tetragonal rutile vanadium dioxide (VO2), sheared by +3.38% between the [110] and [001] axes
functional: PBEsol+DMFT
Sommerfeld coefficient γ: 20.883 mJ/(mol K²)

HfZr2Rh (P4/mmm)
functional: PBEsol+DMFT
Sommerfeld coefficient γ: 10.600 mJ/(mol K²)

MoPt6Ti (P4/mmm)
functional: PBEsol+DMFT
Sommerfeld coefficient γ: 33.704 mJ/(mol K²)

Co3PdPt (Imm2)
functional: PBEsol+DMFT
Sommerfeld coefficient γ: 98.40 mJ/(mol K²)